DFT results

Sr2Pd3ZnGa4 (P-4m2) by r2SCAN meta-GGA -> electrons per atom (filled shells, Pd 4d) 9.4, band centre from the Fermi level (filled shells, Pd 4d) -3.37 eV, electrons per atom (filled shells, Zn 3d) 9.9, band centre from the Fermi level (filled shells, Zn 3d) -7.53 eV, electrons per atom (filled shells, Ga 4s) 1.4, band centre from the Fermi level (filled shells, Ga 4s) -6.35 eV
Mg2Ni3In2 (R3m) by r2SCAN meta-GGA -> electrons per atom (filled shells, Ni 3d) 9.0, band centre from the Fermi level (filled shells, Ni 3d) -1.57 eV, electrons per atom (filled shells, In 5s) 1.4, band centre from the Fermi level (filled shells, In 5s) -6.01 eV, electrons per atom (filled shells, In 5p) 2.8, band centre from the Fermi level (filled shells, In 5p) -2.83 eV
PbThI6 (P-31c) by r2SCAN+rVV10 -> electrons per atom (filled shells, I 5p) 5.2, band centre from the valence band top (filled shells, I 5p) -1.42 eV
YbRhGe (Pnma) by r2SCAN meta-GGA -> electrons per atom (filled shells, Ge 4s) 1.2, band centre from the Fermi level (filled shells, Ge 4s) -9.17 eV, electrons per atom (filled shells, Ge 4p) 2.7, band centre from the Fermi level (filled shells, Ge 4p) -3.18 eV